According to SCAN+rVV10, the (1 1 0) surface plane of monoclinic vanadium sulfide (V$_{3}$S$_{4}$) (C2/m) (d$_{slab}$ = 15.3 Å) (remark: not the ground state; doubtful) has a calculated energy gap of 0.00 eV.
According to r2SCAN+rVV10, rhombohedral ZnIn$_{4}$P$_{4}$S (R3m) (at a temperature of 600 K) has a lattice component of thermal conductivity (κ$_{l}$) of 5.1 W/mK, a lattice thermal conductivity κ$_{pure}$ of isotopically pure material of 5.1 W/mK, a lattice thermal conductivity κ$_{L}$ for 100 nm grains of 2.9 W/mK, a lattice component of thermal diffusivity of 3.1 mm²/s, a constant-volume heat capacity of 1.65 MJ/(m³ K) and a heat-capacity-weighted anharmonic linewidth-to-frequency ratio in percent of 3.5.